Simulation summary

With r2SCAN, we obtain for WNbC2 (Pnma) a cell volume V of 175.0 Å³, a number of atoms in the cell of 16 and a volume per atom of 10.94 Å³.

With PET-OMat-S (machine-learned potential), we obtain for LaNi3 (R-3m) a unit cell volume (hexagonal axes) of 548.9 Å³ and a number of formula units Z of 9.

Calculations on Ga2InBP4 (P-4m2) with r2SCAN yield a cell volume of 152.9 Å³, a number of formula units Z of 1 and a volume per atom of 19.11 Å³.

With SOGGA11, we obtain for SnLa3N2 (I4/mmm) a cell volume V of 286.5 Å³ and a number of atoms in the cell of 12.